Calculations on vulcanite (CuTe) with PBE+D3(BJ) yield a cell volume V (Z = 2) of 85.35 Å³ and a volume per atom of 21.34 Å³.
With r²SCAN, we obtain for CsTe3I [P2/c] a unit cell volume of 481.2 Å³, a number of atoms in the cell of 10 and a volume per atom of 48.12 Å³.
Calculations on Mg2BeZn2Te5 [I-4m2] with PET-MAD-S 1.6 (machine-learned potential) yield a unit cell volume (Z = 2) of 584.2 Å³.
With PBEsol, we obtain for MoLu2O6 [I-42m] a volume of the conventional unit cell of 240.0 Å³, a number of formula units Z of 2 and a volume per atom of 13.33 Å³.